DFT results

wurtzite magnesium selenide was studied in r2SCAN meta-GGA, where its Kurtz–Perry effective second-harmonic generation coefficient dKP equals 1.44 pm/V, its largest second-harmonic generation d coefficient for all-parallel polarisations equals 1.55 pm/V and its Miller's delta equals 0.042 pm/V. Sr3Fe2ScO9 in P-3m1 was studied in r2SCAN+U, where its wavelength at the reflectance minimum equals 550 nm and its dip reflectance equals 18 %. YZrNO2 in I212121 was studied in HSE06 hybrid DFT, where its formation energy per atom equals -2.94 eV atom⁻¹. The (010) facet of Ba2Y2O5 in C2/m (6.4 Å film) was studied in HSE06 hybrid DFT, where its CBM depth below vacuum equals 0.96 eV. bridgmanite (magnesium metasilicate) in Pnma (at 600 K) was studied in r2SCAN meta-GGA, where its median mean free path of heat carriers equals 14 nm, its median velocity of the phonons responsible for heat conduction equals 5.7 km s⁻¹ and its median phonon scattering time for heat-carrying modes equals 2.1 ps. Within r2SCAN meta-GGA, Ti4VIr3 in I4/mmm (remark: metallic, and in good metals electrons carry most of the heat) is found to have a Wiedemann–Franz electronic thermal conductivity at 300 K of 21 W m-1 K-1, a K/G of 2.64, a longitudinal sound velocity of 5.35 km s⁻¹, a sound velocity vT (shear mode) of 2.69 km s⁻¹, an average elastic wave velocity vm of 3.01 km s⁻¹, a Debye temperature (ΘD) of 366 K and a theoretical minimum κL of 1.0 W m-1 K-1. Within r2SCAN+U, double perovskite Ca2FeSbO6 (at 300 K) is found to have a lattice thermal conductivity along the a axis of 6.1 W m-1 K-1, a lattice thermal conductivity κl in the b direction of 5.9 W m-1 K-1 and a lattice thermal conductivity along [001] of 6.3 W m-1 K-1. PbHg2F6 in P321 was studied in r2SCAN meta-GGA, where its magnetic moment equals 0.00 Bohr magnetons per atom.